Simulation summary

1. Y12Ni6Au in Im-3, cubic: r²SCAN ΔH_f -0.33 eV atom⁻¹
2. MnSO3 in R-3, rhombohedral: r2SCAN+U elastic stiffness constant C15 2.3 GPa
3. CH3Cl in Cmc21, at 1.5 GPa: optB88-vdW volume 10.3 Å3/atom
4. GeSiSe4 in Pc, monoclinic: r2SCAN+rVV10 ρ 4.43 g/cm³, formation energy with respect to competing phases 25 meV/atom, crystal binding energy relative to isolated atoms 3.66 eV atom⁻¹